According to DFT (PBE), Ag2CdI4 (space group I-4) has a magnetic moment of 0.00 μB per formula unit.
At the DFT (PBEsol) level, C14 ZrMn2 (space group P6_3/mmc) (remark: other calculations of this phase find no net moment) shows a total spin moment of 1.0 μB per formula unit.
According to r2SCAN+U+rVV10, Rb2MnBr6 (space group Fm-3m) has a magnetic moment of 0.00 μB/formula unit.
At the HSE06 hybrid DFT level, HfFePd6 (space group P4/mmm) shows a total spin moment of 4.48 μB/formula unit.
According to r2SCAN meta-GGA, MnFe11Ir4 (space group Pm-3m) (remark: another spin order may be lower) has a magnetic moment of 39.03 μB/formula unit.
According to DFT (PBEsol), Fe6Al2B (space group P-62m) has a magnetic moment of 11.93 μB/formula unit.
At the r2SCAN+rVV10 level, USbN (space group I4/mmm) shows a total magnetic moment per formula unit of 0.00 μB.
According to WC, Fe3Pt2Ni5 (space group P4/mmm) (remark: another spin order may be lower) has a total magnetic moment per formula unit of 11.68 μB.
At the r2SCAN meta-GGA level, Sr4NiPd3B4N4 (space group P-42m) shows a magnetic moment of 0.00 μB per formula unit.
According to r2SCAN meta-GGA, YNiIn (space group P-62m) has a total magnetic moment per formula unit of 0.00 μB.
At the r2SCAN meta-GGA level, Nb2CrB2 (space group P4/mbm) (remark: the magnetic order is undecided) shows a net magnetic moment of 0.16 μB per formula unit.
At the DFT (PBE) level, YbTe (space group P63/mmc) shows a magnetic moment of 0.00 μB per formula unit.
At the r2SCAN meta-GGA level, SrTiIr (space group P4/nmm) shows a total magnetic moment of 0.00 μB per formula unit.
At the r2SCAN+D4 level, CdAlBiSe (space group P3m1) shows a magnetic moment of 0.00 μB/formula unit.
At the r2SCAN+rVV10 level, InSb3Se6 (space group P2_1/m) shows a total moment μ_tot of 0.00 μB per formula unit.
At the r2SCAN+rVV10 level, Ta2Mo7S2 (space group I4/mmm) shows a total magnetic moment per formula unit of 0.00 μB.